compound  symmetry  system  theory  electron effective mass [m₀]
Xe  P6<sub>3</sub>/mmc  under 2 GPa  HSE06+D3  0.34
CdHg<sub>3</sub>PbSe<sub>5</sub>  Imm2  -  r2SCAN  0.12